Computed values

crystal, symmetry, case, functional, remark, result, lab value
Nb2PtTe6, "C2/m, no. 12", -, r²SCAN+D4, -, ΔEf -0.48 eV/atom, -
K2B12H12, Fm-3, holes, HSE06+SOC, "The holes are so heavy that they may hop rather than move in bands, which the calculation assumes", maximum PF/τ at 300 K 15 ×10¹⁰ W/(m K² s); maximum PF/τ at 600 K 19 ×10¹⁰ W/(m K² s); maximum PF/τ at 900 K 22 ×10¹⁰ W/(m K² s), -
Ca2Bi, "I4/mmm, no. 139", -, r2SCAN meta-GGA, -, surface energy weighted by Wulff facet area fractions 0.58 J/m²; proportion of the equilibrium particle surface occupied by the dominant facet type 31 %; flatness of the Wulff polyhedron 1.127; elongation of the Wulff polyhedron 1; Wulff shape sphericity Ψ 0.92; formation energy of a 5 nm nanoparticle -0.776 eV/atom, -
V2O5, "C2/m, no. 12", "nanosheet, 1L", optB86b-vdW, -, theoretical energy band gap 2.02 eV, bulk V2O5 (Pmmn): band gap = 2.23 eV
Li2GaAlSe4, "I-4, no. 82", -, r2SCAN meta-GGA, -, F_vib(50 K) 39 meV atom⁻¹; F_vib(100 K) 35 meV atom⁻¹; F_vib(200 K) 18 meV atom⁻¹; F_vib(298 K) -9 meV atom⁻¹; F_vib(600 K) -133 meV atom⁻¹; F_vib(1000 K) -357 meV atom⁻¹, -
SrDy2S4, Pnma, at 300 K, r2SCAN meta-GGA, -, κph ∥ a 1.3 W/(m K); lattice thermal conductivity along the b axis 3.7 W/(m K); c-axis phonon thermal conductivity kph 1.9 W/(m K), -
Ag3NbS4, "P-43m, no. 215", "substitutional Ni on the Nb site (Ni_Nb), Δμ at the growth limit of lowest defect ΔHf", r²SCAN+rVV10 with HSE06 band edges, further charges may be stable, formation energy at the VBM for charge state +1 2.45 eV; formation energy at the VBM for charge state 0 2.63 eV; formation energy at the VBM for charge state -1 3.65 eV; formation energy at the VBM for charge state -2 5.56 eV; formation energy at the VBM for charge state -3 8.17 eV, -
BaCaO2, "Pnma, no. 62", "substitutional La on the Ca site (La_Ca), Δμ at the growth limit of lowest defect ΔHf", r²SCAN with HSE06 band edges, further charges may be stable, ΔHf (EF = E_VBM + Eg/2) -1.11 eV, -
TiPtSi2, "Cmcm, no. 63", -, HSEsol, -, mean atomic volume 14.9 Å^3/atom, -
Al3BP3Sb, "P3m1, no. 156", at p = 4 GPa, GGA-PBEsol, -, mean atomic volume 19.0 Å^3/atom, -
ScPtP, Pnma, -, r²SCAN+SOC, "The undoped crystal's own electrons and holes change the coefficient by 10 μV/K or more up to 10²⁰ per cm³ at 300 K, up to 10²¹ at 600 K and up to 10²¹ at 900 K, and the second set's often at heavier doping and lower temperature too. Those values, of which some even have their sign reversed, hang on the overlap, and on giving electrons and holes the same relaxation time. r2SCAN can close a real gap. HSE06 gives these bands no gap", intrinsic Seebeck coefficient along the a axis at 300 K -15 μV K⁻¹; intrinsic Seebeck coefficient along the a axis at 600 K -28 μV K⁻¹; intrinsic Seebeck coefficient along the a axis at 900 K -29 μV K⁻¹; intrinsic Sbb(300 K) -2 μV K⁻¹; intrinsic Sbb(600 K) -8 μV K⁻¹; intrinsic Sbb(900 K) -14 μV K⁻¹, -
Dion–Jacobson phase CsSr2Nb3O10, -, -, r2SCAN meta-GGA, -, ν of the strongest IR band 175 cm⁻¹; intensity of the strongest infrared line 6689 km/mol; sum of infrared (IR) band intensities 24104 km/mol; highest longitudinal-optic (LO) polar mode frequency 940 cm⁻¹, -